Al5GaN5P in No. 146 / PET-OMat-S+D3(BJ) (machine-learned potential) / unit cell volume (hexagonal axes): 426.6 Å³ / number of formula units Z: 3 / volume per atom: 11.85 Å³
MgSc2Pb2 in No. 127 / optPBE-vdW / volume of the conventional unit cell: 249.9 Å³ / number of atoms in the cell: 10 / volume per atom: 24.99 Å³
CdI2-type hafnium ditelluride / rev-vdW-DF2 / volume of the conventional unit cell: 89.32 Å³ / number of atoms in the cell: 3 / volume per atom: 29.77 Å³
NH4(H3PO4)(H2PO4) in P21/c / r2SCAN+rVV10 / unit cell volume (80 atoms): 707.2 Å³ / volume per atom: 8.840 Å³
PbBr2 in Fm-3m / r2SCAN+rVV10 / unit cell volume: 391.6 Å³ / number of formula units Z: 4
MgSn3 in No. 139 / DFT (r2SCAN) / conventional cell volume (8 atoms): 204.2 Å³
La2Au6Zn in No. 164 / vdW-DF3-opt2 / unit cell volume (9 atoms): 192.9 Å³
Sb2Si3O9 in No. 176 / r2SCAN+rVV10 / volume of the conventional unit cell (Z = 2): 374.9 Å³
CsPdBr3 in No. 12 / DFT (r2SCAN) / unit cell volume: 750.6 Å³ / number of formula units Z: 4 / volume per atom: 37.53 Å³
B33 ZrNi / r2SCAN0 / unit cell volume (Z = 4): 130.6 Å³ / volume per atom: 16.32 Å³
Sr4PtAu3As4 in No. 194 / DFT-PBE / unit-cell volume (24 atoms): 603.6 Å³
Ti2ZnN in No. 63 / DFT-PBEsol / cell volume (Z = 4): 197.6 Å³